Simulation summary

Calculations on a SrNiSiN(100) slab [P4/nmm, no. 129] (5.6 Å thick) with PBEsol+DMFT yield a Sommerfeld parameter γ of 3.764 mJ/(mol K²).
Calculations on HoRh [Pm-3m, no. 221] with r2SCAN yield an energy above the convex hull of 0.0 meV atom⁻¹, a DOS at EF of 0.41 per eV per atom, a Sommerfeld parameter γ from the bare DOS at EF of 1.94 mJ/(mol K²) and a density ρ of 11.51 g cm⁻³.
With PBEsol, we obtain for SrSc2ZrO6 [P-3m1, no. 164] a frequency of the lowest Γ-point optical mode (negative values denote imaginary frequencies) of 64.12 cm^-1, a direction-averaged optical dielectric constant of 4.463, an average linear thermal expansion coefficient at 300 K of 7.911 ppm/K, a Cp at 300 K of 199.4 J/(mol K), a third-law entropy at 298.15 K of 207.9 J/(mol K) and a n_avg (long-wavelength limit, mean over directions) of 2.112.
With r2SCAN, we obtain for Na4Cd3PaO8 [R-3m, no. 166] an energy above the convex hull of 40 meV atom⁻¹, a cohesive energy of 4.24 eV per atom, a DOS at EF of 0.23 per eV per atom, a Sommerfeld parameter γ from the bare DOS at EF of 8.8 mJ/(mol K²), a density ρ of 6.14 g cm⁻³ and a formation energy E_f calculated with spin–orbit coupling (SOC) of -1.954 eV per atom.
With r2SCAN, we obtain for Sc6Ni2Ga [Immm, no. 71] an energy above the convex hull of 3 meV atom⁻¹, a cohesive energy of 4.45 eV per atom, a DOS at EF of 0.81 per eV per atom, a Sommerfeld parameter γ from the bare DOS at EF of 17.10 mJ/(mol K²) and a density ρ of 4.30 g cm⁻³.
Calculations on TiWO3 [C2/m] with PBEsol+DMFT yield a Sommerfeld parameter γ of 11.855 mJ/(mol K²).
Calculations on wurtzite MgSe [P63mc] with PBEsol, harmonic, at constant volume yield a PBEsol harmonic phonon heat capacity CV at 298 K of 46.0 J/(mol K). As measured, MgSe (rock salt, Fm-3m) has a heat capacity of 47.98 J/(mol K) (298 K).
With PBEsol+DMFT, we obtain for Rh2CuGe [Fm-3m, no. 225] a Sommerfeld parameter γ of 4.136 mJ/(mol K²).
With r2SCAN with the coupling to phonons, we obtain for TiN [P63/mmc, no. 194] a Sommerfeld constant γ from r2SCAN of 2.98 mJ/(mol K²). When TiN (Fm-3m) is measured, the Sommerfeld coefficient is 2.5 mJ/(mol K²) (low-temperature specific heat).
Calculations on NbZn2Ga [P4/mmm, no. 123] with r2SCAN yield an energy above the convex hull of 0.0 meV atom⁻¹, a cohesive energy of 3.37 eV per atom, a DOS at EF of 0.20 per eV per atom, a Sommerfeld parameter γ from the bare DOS at EF of 1.88 mJ/(mol K²) and a density ρ of 8.14 g cm⁻³.
With PBEsol+DMFT, we obtain for Sr2NbO4 [I4/mmm, no. 139] a Sommerfeld parameter γ of 13.251 mJ/(mol K²).
Calculations on Ag2HfGeO5 [P21/c, no. 14] with PET-MAD, harmonic, at constant volume, on a structure that the potential relaxed and DFT didn't yield a harmonic heat capacity at 298 K by a learned potential of 181.8 J/(mol K).